Calculated properties

Task: estimate the revPBE result for SrPbTiSnO6 [F-43m].
Answer: volume of the unit cell (40 atoms) 539.3 Å³

Task: estimate the PBE result for ThAs [Pm-3m].
Answer: conventional cell volume 48.64 Å³, number of formula units Z 1 and volume per atom 24.32 Å³

Q: What does r2SCAN give for GaAl4SbAs4 [Imm2]?
A: The unit cell volume (20 atoms) is 480.6 Å³ and the volume per atom is 24.03 Å³.

Task: estimate the MACE-MPA-0 (machine-learned potential) result for NiAs-type ScTe.
Answer: cell volume 102.4 Å³ and number of formula units Z 2

Q: What does rigid-ion Morse (force field) give for CaSc2O4 [Fd-3m]?
A: The unit cell volume is 757.2 Å³ and the number of formula units Z is 8.

Q: What does PBEsol give for Mg4Pt2PdIn intermetallic [R-3m]?
A: The cell volume V (hexagonal axes, Z = 3) is 399.5 Å³ and the volume per atom is 16.65 Å³.

Q: What does SevenNet-l3i5 (machine-learned potential) give for NaBiTi2O6 (sodium bismuth titanium oxide) [Fm-3m]?
A: The unit cell volume (40 atoms) is 471.9 Å³.

Q: What does r2SCAN0 give for Cs2Hf3O6(O2) [Immm]?
A: The unit-cell volume is 2191 Å³, the number of formula units Z is 8 and the volume per atom is 21.07 Å³.

Task: estimate the PBEsol result for In2AlGaN4 [Cm].
Answer: unit-cell volume 209.0 Å³ and number of atoms in the cell 16

Q: What does PET-MAD-S 1.6 (machine-learned potential) give for CsSnI2Br perovskite [P4/mmm]?
A: The unit-cell volume is 225.4 Å³, the number of atoms in the cell is 5 and the volume per atom is 45.08 Å³.

Q: What does r2SCAN give for CsYIn2I6 [R3]?
A: The conventional cell volume (hexagonal axes, 30 atoms) is 1492 Å³ and the volume per atom is 49.74 Å³.

Task: estimate the optB88-vdW result for 2H-TaS2 [P63/mmc].
Answer: volume of the conventional unit cell 117.4 Å³, number of atoms in the cell 6 and volume per atom 19.57 Å³

Task: estimate the r2SCAN result for Fe7C3 (iron carbide) [Pnma].
Answer: volume of the conventional unit cell (40 atoms) 364.8 Å³ and volume per atom 9.120 Å³

Q: What does r2SCAN+rVV10 give for BaZnSi3 (barium zinc silicide) [Pnma]?
A: The volume of the conventional unit cell is 429.0 Å³, the number of formula units Z is 4 and the volume per atom is 21.45 Å³.

Q: What does AM05 give for InN [P-6m2]?
A: The unit cell volume is 26.81 Å³, the number of atoms in the cell is 2 and the volume per atom is 13.40 Å³.

Task: estimate the PET-OMAD-S (machine-learned potential) result for V4C3O [Cmmm].
Answer: unit cell volume 140.9 Å³ and number of formula units Z 2

Task: estimate the r2SCAN result for NbIrCuAl intermetallic [F-43m].
Answer: unit-cell volume (16 atoms) 233.9 Å³

Task: estimate the HSE06 result for Mg2Cd3STe4 [Imm2].
Answer: unit cell volume 645.2 Å³ and number of atoms in the cell 20

Task: estimate the r2SCAN+U+rVV10 result for Cu13O12(O2) [P-1].
Answer: unit-cell volume (27 atoms) 269.7 Å³

Q: What does r2SCAN give for CoTi4S8 (cobalt titanium sulfide) [C2/m]?
A: The conventional cell volume (Z = 2) is 459.2 Å³.

Task: estimate the r2SCAN result for Ni2CuAl4 intermetallic [R-3m].
Answer: volume of the conventional unit cell (hexagonal axes) 279.1 Å³ and number of formula units Z 3

Q: What does HSE06+D3 give for alpha-LiAlO2 [R-3m]?
A: The unit cell volume (hexagonal axes) is 91.92 Å³ and the number of formula units Z is 3.

Q: What does r2SCAN+rVV10 give for KLiPuSe3 [Cmcm]?
A: The unit cell volume (Z = 4) is 638.4 Å³.

Task: estimate the r2SCAN result for KPaO3 (potassium protactinium oxide) [Fd-3m].
Answer: unit cell volume 1496 Å³, number of atoms in the cell 80 and volume per atom 18.70 Å³